Computed values

Crystal  Symmetry  Case  Theory  Remark  Result
CaV2O6  C2/m  O vacancy, site 4i at 0.09 0 0.73, in the growth that favours it most  r²SCAN with HSE06 band edges  further charges may be stable  defect formation energy at the valence band maximum (q = +2) -3.10 eV; defect formation energy at the valence band maximum (q = +1) -0.86 eV
bilayer with molybdenum diselenide on top of W0.25Mo0.75Te2  -  -  r²SCAN+rVV10  -  interlayer adhesion energy 17.35 meV/Å²; d_int 3.695 angstrom; interface dipole barrier 0.087 eV
CrNi6Pt2  C2/m  -  r²SCAN  -  avg. Bader vol. (Cr) 9.3 Å3; avg. Bader vol. (Ni) 10.8 Å3; avg. Bader vol. (Pt) 17.1 Å3
Sn3S5Se  P31m  biaxially strained by +1.5% in the (0001) plane  PET-OMAD-S+D3(BJ) (machine-learned potential)  -  mean atomic volume 21.7 Å³/atom
AgSeO3  P21/m  -  GGA-PBEsol  doubtful  average electronic part of the relative permittivity 7.735; n_∞ (orientational average) 2.781
AgAlSeS  Cc  temperature: 300 K  r²SCAN  -  κ_L along a in a single 100 nm grain 0.69 W/m·K; κ_L along b in a single 100 nm grain 0.63 W/m·K; lattice contribution to the thermal conductivity along c within one grain of size 100 nm 0.77 W/m·K
MoRuNi2  I4/mmm  -  GGA-PBEsol  -  Debye temperature from elastic constants 483.4 K
AuInS2  Pnma  -  r²SCAN+rVV10  -  mean Bader charge on gold atoms 0.15 e; mean Bader charge on indium atoms 1.39 e; mean Bader charge on sulfur atoms -0.77 e
CsRb2KV2O7  C2/m  -  r²SCAN  -  hole effective mass m_h* at 3° from [100] 5.7 m0; hole effective mass along [010] 7.2 m0; m_h at 3° to the (001) plane normal 28 m0
Mg0.5Zn1.5PN3  Cmc21  random substitutional alloy  r²SCAN  -  ΔH_mix 0.3 meV per atom; interaction parameter Ω 0.006 eV per shared site; mass per unit volume 4.81 g/cm^3; departure of the cell volume from Vegard's law (positive if larger) 0.0 %
InSH  Pm  -  GW (G₀W₀@LDA)  -  calculated smallest valence-to-conduction band gap at the same k-point 2.741 eV
Na4SiO4  P-1  valence-band holes  HSE06+SOC  The holes are so heavy that they may hop rather than move in bands, which the calculation assumes  thermopower at 600 K for a doping level of 1e+18 cm⁻³ 882 μV K⁻¹; thermopower at 600 K for a doping level of 1e+19 cm⁻³ 684 μV K⁻¹; thermopower at 600 K for a doping level of 1e+20 cm⁻³ 486 μV K⁻¹; thermopower at 600 K for a doping level of 1e+21 cm⁻³ 290 μV K⁻¹